DFT-r2SCAN predicts that MnGe in No. 194 has a cell volume (4 atoms) of 65.16 Å³. DFT-r2SCAN gives Zr₆PdIn in No. 139 a unit cell volume (Z = 2) of 349.0 Å³ and a volume per atom of 21.81 Å³. SevenNet-l3i5 (machine-learned potential) predicts that MgHfF6 in Fm-3m has a unit-cell volume (32 atoms) of 513.7 Å³. r²SCAN+rVV10 gives Hg2ZnCl4 in Pnma a volume of the conventional unit cell (Z = 4) of 826.0 Å³ and a volume per atom of 29.50 Å³. DFT-r2SCAN predicts that YSc₅Se₃S₃ in No. 8 has a volume of the unit cell (24 atoms) of 472.2 Å³ and a volume per atom of 19.68 Å³. DFT-r2SCAN gives ordered Ga₀.₅Al₀.₅Bi in No. 26 a unit-cell volume (8 atoms) of 257.1 Å³ and a volume per atom of 32.13 Å³. PET-OMAD-S (machine-learned potential) gives AsAlNP in No. 17 a unit cell volume (8 atoms) of 127.5 Å³ and a volume per atom of 15.93 Å³. DFT-PBE predicts that NiPd in I41/amd has a volume of the conventional unit cell (8 atoms) of 106.2 Å³. DFT-r2SCAN gives SrIrIn₄ in No. 51 a volume of the unit cell of 290.6 Å³, a number of atoms in the cell of 12 and a volume per atom of 24.22 Å³. SevenNet-0 (machine-learned potential) gives NbMoIr₂Co₄ in No. 65 a conventional cell volume of 208.7 Å³ and a number of formula units Z of 2. DFT-PBEsol gives Ga₂Te₃ in No. 44 a cell volume of 306.1 Å³ and a number of formula units Z of 2. DFT-r2SCAN predicts that LiTbW₂O₈ in No. 5 has a unit cell volume of 295.4 Å³, a number of formula units Z of 2 and a volume per atom of 12.31 Å³.